Calculations on GeI2Sc2 (space group R-3m) with AMSET (r2SCAN's bands fitted to HSE06's, with spin-orbit coupling) yield a Seebeck coefficient calculated with AMSET at 300 K and a hole concentration of 10¹⁹ cm⁻³ of 236 μV/K, a hole POP scattering rate at 300 K (undoped crystal) of 29.3 per ps and a polar optical phonon (POP) fraction of intrinsic hole scattering at 300 K of 82 %.

With AMSET (r2SCAN's bands fitted to HSE06's, with spin-orbit coupling), we obtain for I2Mg2Te (space group R-3m) a Seebeck coefficient calculated with AMSET at 300 K and a hole concentration of 10¹⁹ cm⁻³ of 262 μV/K and a hole POP scattering rate at 300 K (undoped crystal) of 92.1 per ps.

Calculations on β-tellurium dioxide (space group Pbca) (temperature: 300, bands: hse06, carriers: holes, doping: 19) with AMSET (r2SCAN's bands fitted to HSE06's, with spin-orbit coupling) yield a Seebeck coefficient calculated with AMSET at 300 K and a hole concentration of 10¹⁹ cm⁻³ of 278 μV/K.

With AMSET (r2SCAN's bands fitted to HSE06's, with spin-orbit coupling), we obtain for tetragonal silver iodide a Seebeck coefficient calculated with AMSET at 300 K and a hole concentration of 10¹⁹ cm⁻³ of 192 μV/K, an AMSET electrical conductivity at 300 K for a hole concentration of 10¹⁹ cm⁻³ of 89 S/cm, a hole POP scattering rate at 300 K (undoped crystal) of 144.9 per ps and a polar optical phonon (POP) fraction of intrinsic hole scattering at 300 K of 94 %.

With AMSET (r2SCAN's bands fitted to HSE06's, with spin-orbit coupling), we obtain for the sodium zirconium sulfide Na2ZrS3 (space group C2/m) (temperature: 300, bands: hse06, carriers: holes, doping: 19) a Seebeck coefficient calculated with AMSET at 300 K and a hole concentration of 10¹⁹ cm⁻³ of 297 μV/K.